{"compound": "WMoS4", "space_group": "Cmm2, no. 35", "system": "two-dimensional crystal, number of layers: 2", "method": "PET-MAD-S 1.6+D3(BJ) (machine-learned potential)", "cleavage energy [J/m2]": 0.5}
{"compound": "NiV2Se6", "space_group": "C2/m", "system": "sheet, 2 layers", "method": "rVV10", "cleavage energy [J/m2]": 0.5}
{"compound": "BiSb2GaTe6", "space_group": "Cm, no. 8", "system": "two-dimensional crystal, 1-layer", "method": "HSE06+D3", "cleavage energy [J/m2]": 0.2}
{"compound": "RhSbSe4", "space_group": "C2/m, no. 12", "system": "two-dimensional crystal, 1-layer", "method": "HSE06+D3", "cleavage energy [J/m2]": 0.3}